crystal  space group  functional  remark  net magnetic moment [μB per formula unit]
Ba2SbVO6  Fm-3m, No. 225  PBE+U  another spin order may be lower  2.0
FeNb2TeS5  Cm, No. 8  rVV10  another spin order may be lower  2.08
In6AsP5  C222, No. 21  r²SCAN+rVV10  -  0.00
MgInTe2  R-3m  r²SCAN+rVV10  -  0.00
MnPtCo2Ni4  Pmm2, No. 25  DFT (PBEsol)  doubtful; another spin order may be lower  8.22
Zr5In4Al  P4/m, No. 83  r2SCAN meta-GGA  -  0.00
Ni2CoGaSe4  Cm  r2SCAN meta-GGA  -  0.00
Ba3Ni2WO9  P63/mmc, No. 194  r2SCAN meta-GGA  another spin order may be lower  2.00
Ba2NiFeO6  R-3m  PBE+U  the magnetic order is undecided  4.0
Ca3AsN  Pnma  r²SCAN+rVV10  -  0.00
Co6Zn2N  Fm-3m  r2SCAN meta-GGA  the magnetic order is undecided  0.00
Pt6ZnSb  Fm-3m, No. 225  DFT (PBEsol)  -  0.00
CuFePb  P4/nmm, No. 129  DFT (PBEsol)  another spin order may be lower  2.29
platinum diphosphide  R-3m, No. 166  HSE06+D3  -  0.00
rock-salt silver monochloride  -  r²SCAN+rVV10  -  0.00
ThPa3Co4Sn4  P-43m, No. 215  r2SCAN meta-GGA  -  0.00
Ca2ZrRuO6  P4/mmm, No. 123  DFT (PBEsol)  not the ground state; doubtful  0.52
PdFe  R-3m  DFT (PBE)  -  3.18
Fe3Co2Ni  P-3m1, No. 164  DFT (PBE)  -  12.51
Ba2CoB2O6  C2/m, No. 12  r2SCAN meta-GGA  -  0.00
Co5CuAg6  Cmmm, No. 65  HSE06 hybrid DFT  another spin order may be lower  10.08
Ti4H3  I-43d, No. 220  r2SCAN meta-GGA  -  0.00
Cu2NbSbO6  C2/m, No. 12  SCAN  -  0.00
BaSr2  Immm, No. 71  r2SCAN meta-GGA  -  0.00
NaTiNi2F10  Fdd2, No. 43  r2SCAN meta-GGA  another spin order may be lower  3.00
Sc2BO2  R-3m  r2SCAN meta-GGA  -  0.00
VW6O12  R3, No. 146  r²SCANh  the magnetic order is undecided  3.00
IrMn2Al3  P4/mmm  optPBE-vdW  another spin order may be lower  3.53
Co2GaGe  Fm-3m, No. 225  r2SCAN meta-GGA  -  1.45
Ta2C  Cmce  r2SCAN meta-GGA  -  0.00
Y5Zr3N8  R-3m, No. 166  r2SCAN meta-GGA  -  0.00
Heusler MnCo2Si  Fm-3m, No. 225  SCAN  -  5.0